| crystal | symmetry | case | experimental value | functional | remark | result |
|---|---|---|---|---|---|---|
| CsCl-type caesium bromide | Pm-3m | (110) plane strained biaxially by -2.4%, remaining dimensions unchanged | unstrained CsBr (Pm-3m): band gap 7.3 eV | TPSS | - | theoretical smallest direct gap 4.762 eV |
| C$_{17}$H$_{12}$N$_{2}$ | P-1 | - | - | r2SCAN+rVV10 | - | formation energy relative to the convex hull 217 meV atom⁻¹; cohesive energy 5.38 eV atom⁻¹; volumetric mass density 1.34 g cm⁻³ |
| YCuSnSe$_{3}$ | P2$_{1}$/m | - | - | DFT (r2SCAN) | - | mean atoms-in-molecules (AIM) charge on Y 1.93 e; mean atoms-in-molecules (AIM) charge on Cu 0.31 e; mean atoms-in-molecules (AIM) charge on Sn 1.04 e; mean atoms-in-molecules (AIM) charge on Se -1.10 e |
| (0001) Rb$_{2}$NbF$_{6}$ surface | P-3m1 | top layer Rb, then 3 F, from the bulk band edges | - | DFT (r2SCAN) | - | surface electron affinity 2.06 eV |
| CoIr$_{7}$ | Fm-3m | - | - | DFT (r2SCAN) | - | Co-site μ$_{spin}$ magnitude (incl. SOC) 2.20 μB; total spin moment (SOC included) 3.07 μB per formula unit |
| MgGa2Te4 | R-3m | sheet, 1 layer | - | r2SCAN+D3(BJ) | - | surface electron affinity 4.12 eV |
| K$_{2}$ThSeS$_{2}$ | C2/m | $\mathrm{Pr_{Th}}$ center | - | hybrid DFT (HSE06) | 4f levels left out | (+/-) transition level above the valence band 0.88 eV; (+/-) transition level below the conduction band 2.78 eV |
| RhAsTe | P2$_{1}$3 | holes | - | r2SCAN+SOC | The undoped crystal's own electrons and holes change the coefficient by 10 μV/K or more up to 10¹⁸ per cm³ at 600 K and up to 10¹⁹ at 900 K, and the second set's often at heavier doping and lower temperature too. Those values hang on the gap, and on giving electrons and holes the same relaxation time. r2SCAN usually makes a gap too narrow. HSE06 gives these bands a gap of 0.96 eV | S (900 K, doping 1e+18 cm⁻³) 225 μV/K; S (900 K, doping 1e+19 cm⁻³) 373 μV/K; S (900 K, doping 1e+20 cm⁻³) 306 μV/K; S (900 K, doping 1e+21 cm⁻³) 134 μV/K |
| Mg$_{4}$NiRh$_{3}$ | R-3m | - | - | DFT (r2SCAN) | - | single-crystal elastic constant C11 215 GPa; single-crystal elastic constant C12 79.8 GPa; single-crystal elastic constant C13 67.7 GPa; single-crystal elastic constant C33 228 GPa; single-crystal elastic constant C44 54.2 GPa; single-crystal elastic constant C14 -16.8 GPa |
| Cs$_{3}$TlSb$_{2}$ | Ibam | Mössbauer signal from 121Sb nuclei | - | r2SCAN+rVV10 | - | chemical isomer shift of antimony with respect to InSb -0.04 mm/s; signed quadrupole coupling constant (QCC) of Sb 14.40 mm/s; antimony electric field gradient (V$_{zz}$) -32.8 ×10²¹ V/m²; η$_{Q}$(Sb) 0.22 |
| V$_{2}$CdCl$_{6}$ | C2/m | - | - | r2SCAN+D3(BJ) | not the ground state | Hill shear modulus 12.98 GPa; modulus of elasticity (Hill average) 33.18 GPa; largest atomic spin magnetic moment 2.622 μB; ν$_{VRH}$ 0.278 |
| C$_{32}$H$_{30}$S$_{2}$ | P-1 | - | - | r2SCAN+rVV10 | - | electron band mass 4.00 m_e |
| Th$_{2}$ZrS$_{6}$ | P-62m | - | - | r2SCAN+rVV10 | - | bulk modulus B 121 GPa |
| Mn2CoPo | P4/nmm | - | - | DFT (r2SCAN) | - | cell volume per atom 20.6 Å³ per atom |
| (0001) YMg$_{2}$Ni$_{9}$ surface | R-3m | top layer Ni, then Mg and, on the other side, top layer Mg, then 3 Ni | - | DFT (r2SCAN) | - | γ$_{avg}$ 1.90 J/m²; azimuthally averaged mean surface stress (tensile > 0) 1.2 N/m |
| Ag$_{3}$SnTe$_{3}$ | R-3 | - | - | hybrid DFT (HSE06) | - | cell volume per atom 34.6 Å³ per atom |
| BiGaO$_{3}$ | Cm | +2% isotropic strain within the (001) plane | - | revM06 | - | theoretical band gap 5.39 eV |
| YRu$_{2}$IrB | P4/mmm | - | - | DFT (r2SCAN) | - | bare intraband plasma frequency ħω_p 4.61 eV; lowest bare plasma energy over all polarisations 3.86 eV; lowest-energy plasmon 13.89 eV; solar absorptance α$_{s}$ (opaque) 49 %; visible transmittance T$_{vis}$ at a film thickness of 10 nm 28 %; width of the hyperbolic region 0.00 eV |
| Ca$_{3}$V$_{2}$Si$_{3}$O$_{12}$ | P-1 | - | - | r2SCAN+U and PBEsol+U | - | optical permittivity ε$_{opt}$ 3.87; ionic dielectric constant ε$_{ion}$ 6.22; index of refraction 1.97; optical anisotropy Δn 0.019; electronic zero-frequency reflectivity R(0) 0.106; optical polarizability 25.7 Å³ per formula unit |
| barium zirconium borate | R-3 | - | - | DFT (r2SCAN) | - | bulk modulus B 97 GPa |
| NiPdS$_{4}$ | C2/c | - | - | r2SCAN+rVV10 | - | E$_{f}$ -0.26 eV atom⁻¹ |
| Y$_{4}$C$_{7}$ | P2$_{1}$/c | $\mathrm{V_{Y}}$ center, at (0.12, 0.04, 0.38), Wyckoff 4e, for the growth condition that minimizes the defect's E$_{f}$ | - | r2SCAN with HSE06 band edges | - | formation energy with the Fermi level at midgap 4.50 eV |
| La2TiTaN5 | Cmc21 | - | - | DFT (r2SCAN) | - | cohesive energy per atom with spin-orbit coupling (SOC) 6.45 eV atom⁻¹ |
| (100) tetrapalladium sulfide surface | P-42$_{1}$c | - | - | DFT (r2SCAN) | - | workfunction 5.11 eV |